Formula; Space group; Case; Theory; Result; expt.
Hf5TaVC3; P3m1; -; DFT (r2SCAN); volume 16.1 Å³/atom; -
CsKIrF₆; P312, No. 149; -; DFT (r2SCAN); "electron density of states mass 9.8 m_e; effective density of conduction states at 300 K 7.7e+20 per cm³; distance to the next conduction band of its spin 2.91 eV; distance to the conduction bottom of the other spin 2.73 eV; hole density of states mass 25 m_e; effective density of valence states at 300 K 3.1e+21 per cm³"; -
La6Ge2Te3S; C2/m; -; r2SCAN+rVV10; "elastic constant (C44) 64.9 GPa; elastic constant (C55) 29.7 GPa; elastic constant (C66) 24.7 GPa; elastic constant (C15) 18.6 GPa; elastic constant (C25) -10.8 GPa; elastic constant (C35) -9.8 GPa"; -
Ca2Sn2SbP; P4mm; -; LAK; density of states within about 0.2 eV of the Fermi level 0.234 states/eV per atom; -
HfZrTiPd₄As₄; Pm, No. 6; -; DFT (r2SCAN); "states at the Fermi level per eV per atom of its element (Hf 5d) 0.16; states at the Fermi level per eV per atom of its element (Zr 4d) 0.25; states at the Fermi level per eV per atom of its element (Ti 3d) 0.44; states at the Fermi level per eV per atom of its element (Pd 4d) 0.080; states at the Fermi level per eV per atom of its element (As 4s) 0.005; states at the Fermi level per eV per atom of its element (As 4p) 0.077"; -
Sr₄SbS₂; Cmcm, No. 63; -; r2SCAN+rVV10; distance to the next valence band of its spin 0.00 eV; -
LiAg; I4₁/amd, No. 141; -; DFT (r2SCAN); "plasma frequency 6.75 eV; rms Fermi velocity 9.56 ×10⁵ m/s; resistivity times mean free path 10.9 ×10⁻¹⁶ Ω m²; lowest plasma frequency 6.55 eV; highest plasma frequency 6.85 eV; resistivity times mean free path along best axis 10.8 ×10⁻¹⁶ Ω m²"; -
C12H17BO4S; P-1; -; r2SCAN+rVV10 shifted to the HSE06 gap; "refractive index at long wavelengths 1.68; electronic permittivity 2.82; refractive index at 589 nm 1.71; birefringence at long wavelengths 0.228; birefringence at 589 nm 0.262; Abbe number 27"; -
C₂₆H₂₀B₂Cl₂N₄O₄; P1̄, No. 2; -; r2SCAN+rVV10; "elastic constant (C45) -1.8 GPa; elastic constant (C46) -0.7 GPa; elastic constant (C56) -1.1 GPa"; -
MnCrTe₃; R3̄, No. 148; -; r2SCAN+rVV10; "site moments (Mn) 4.09 μB; site moments (Cr) 3.30 μB; site moments (Te) -0.18 μB"; -
BiSbTe₂S; R3m, No. 160; negative charge carriers (e⁻); HSE06 + SOC; "Seebeck coefficient at 300 K (doping 1e+19 per cm³) -76 μV/K; Seebeck coefficient at 300 K (doping 1e+20 per cm³) -42 μV/K"; -
NaVF3; Pnma; -; r2SCAN+U; "Neel temperature 11 K; mean field temperature 16 K; Curie Weiss temperature -14 K; magnon bandwidth 2.8 meV; fastest magnon speed 1.2 km/s; slowest magnon speed 0.54 km/s"; Curie-Weiss temperature = -52.5 K (distorted perovskite, magnetic susceptibility)